At the r²SCAN+U level, tetragonal CrCuSbO$_{6}$ (P4$_{2}$nm) shows an rms vibrational amplitude of oxygen in the c direction at 298 K of 0.064 Å and an rms thermal displacement of O atoms normal to the c axis at 298 K of 0.077 Å.
According to r2SCAN, monoclinic CaOF (C2/m) ((001) in-plane biaxial strain of +3.6%) has an electron effective mass m* of 1.28 m_0.